First-principles data

- Cmcm CrB(010) on I4/mmm TiAl3(001): r2SCAN+rVV10 work of separation 5.01 J/m², shortest distance across 2.39 Å, contact potential 0.0111 eV
- MgCu2-type NdPt₂(110)/tetragonal Ca₄As₂O(001): r2SCAN+rVV10 (remark: this method failed a lab check: work of separation) work of separation 1.75 J/m²
- trigonal SrMg₂As₂(101̄1)/α-Ge₃N₄(101̄0): r2SCAN+rVV10 work of separation 1.72 J/m², shortest distance across 1.96 Å, interface dipole -0.77 eV
- I4/mmm NbGa3(101) on I-42d AgGaTe2(110): r2SCAN+rVV10 (remark: this method failed a lab check: work of separation) work of separation 1.40 J/m²
- tetragonal NbPd₃(112)/orthorhombic KO(111): r2SCAN+rVV10 (remark: this method failed a lab check: work of separation) work of separation 0.549 J/m²
- orthorhombic BaSiN₂(010)/cubic AlP(110): r2SCAN+rVV10 work of separation 0.47 J/m², shortest distance across 3.35 Å, interface dipole -2.80 eV
- hexagonal Co(0001)/tetragonal CdZnTe₂(100) [zincblende (110)]: r2SCAN+rVV10 (remark: this method failed a lab check: work of separation) work of separation 1.42 J/m²
- hexagonal LiPd(101̄0)/NiAs-type RhTe(101̄0): r2SCAN+rVV10 work of separation 2.06 J/m², shortest distance across 2.65 Å, contact potential -0.24 eV
- hexagonal YB₂(101̄1)/hexagonal Ru(0001): r2SCAN+rVV10 work of separation 3.82 J/m², shortest distance across 2.23 Å, contact potential -1.87 eV
- orthorhombic Cs₂Se₃(010)/cubic CaS(100): r2SCAN+rVV10 work of separation 0.353 J/m², shortest distance across 3.25 Å, interface dipole -1.31 eV
- Pnma SrH2(100) on F-43m ZnSe(110): r2SCAN+rVV10 work of separation 1.13 J/m², shortest distance across 1.62 Å, interface dipole -1.23 eV
- face-centered cubic Pt(111)/hexagonal WS₂(0001): r2SCAN+rVV10 (remark: this method failed a lab check: work of separation) work of separation 0.904 J/m²